formula & space group & theory & result \\
\hline
Cd3HgTe4 & R3m & DFT-PBEsol & unit cell volume (hexagonal axes) 821.8 Å³; number of formula units Z 3; volume per atom 34.24 Å³ \\
orthorhombic ScPdZn2 & Cmcm & DFT-r2SCAN & unit cell volume 265.9 Å³; number of formula units Z 4 \\
rhombohedral InGaAs2 & R-3m & PET-OMAD-S (machine-learned potential) & unit cell volume (hexagonal axes) 247.0 Å³; number of formula units Z 3 \\
orthorhombic BaHgGeTe4 & Ama2 & r²SCAN+rVV10 & unit cell volume (Z = 4) 1021 Å³ \\
monoclinic aluminum oxide & P2_1/c & SevenNet-0 (machine-learned potential) & unit cell volume 196.3 Å³; number of atoms in the cell 20 \\
tetragonal TiNb2Fe4Al & P4/mmm & DFT-PBEsol & unit cell volume 102.9 Å³; number of atoms in the cell 8 \\
Han purple (BaCuSi2O6) & I4/mmm & r²SCAN+U & unit cell volume 556.0 Å³; number of formula units Z 4 \\
monoclinic LaMg3Ru & P2_1/m & DFT-r2SCAN & unit cell volume 233.5 Å³; number of atoms in the cell 10 \\
monoclinic YScTl2Te4 & P2/m & MS1 & unit cell volume 267.8 Å³; number of formula units Z 1 \\
ramsdellite MnO2 & Pnma & DFT-r2SCAN & unit cell volume (Z = 4) 118.4 Å³ \\
orthorhombic copper tetracyanonickelate & Cmcm & r²SCAN+rVV10 & unit cell volume 578.8 Å³; number of atoms in the cell 40 \\
B11 TiCu & - & DFT (LDA) & unit cell volume 53.78 Å³; number of formula units Z 2 \\
AgSn4 & Ccce & DFT-r2SCAN & unit cell volume (20 atoms) 515.2 Å³ \\
monoclinic TaNbW2B2 & Pm & DFT-HSE06 & unit cell volume 81.64 Å³; number of atoms in the cell 6 \\
tetragonal AgMg2AlTe4 & I-42m & r²SCAN+rVV10 & unit cell volume (Z = 2) 508.8 Å³; volume per atom 31.80 Å³ \\
monoclinic BiInWSe5 & C2/m & r²SCAN+rVV10 & unit cell volume (32 atoms) 979.2 Å³ \\